First-principles data

crystal; symmetry; experiment; functional; result
cubic O12 Pu3 Rb4 Sr1; Im-3m; -; r²SCAN+U; "E_hull 0.0 meV/atom; crystal density 6.80 g/cm^3"
monoclinic Al2 Ga1 O6 Sc1; C2/c; -; r²SCAN; "E_hull 64 meV/atom; E_coh 6.19 eV atom⁻¹; crystal density 4.14 g/cm^3"
Y2FeSbO7; Imma; Y2FeSbO7 (pyrochlore, Fd-3m): density 5.811 g/cm³ (powder, calculated from X-ray cell); r²SCAN+U; "E_hull 0.0 meV/atom; crystal density 5.79 g/cm^3; SOC-corrected formation energy -2.800 eV atom⁻¹"
trigonal Br6 Mn1 Pu1 Tl1; P-31c; -; r²SCAN+U; "E_hull 29 meV/atom; crystal density 5.01 g/cm^3"
Eu2Ni2Br; P-6m2; -; r²SCAN; "E_hull 0.0 meV/atom; E_coh 3.83 eV atom⁻¹; crystal density 7.04 g/cm^3"
tolbachite (CuCl2); -; cohesive energy 192.4 kcal/mol (298 K), density 3.386 g/cm³; r²SCAN+rVV10; "E_hull 0.0 meV/atom; E_coh 3.06 eV atom⁻¹; crystal density 3.51 g/cm^3"
triclinic C10H12AgN3O6; P-1; -; r²SCAN+rVV10; "E_hull 343 meV/atom; E_coh 4.67 eV atom⁻¹; crystal density 2.07 g/cm^3"
KLaGeS4; P21; -; r²SCAN+rVV10; "E_hull 0.0 meV/atom; E_coh 4.60 eV atom⁻¹; crystal density 3.43 g/cm^3"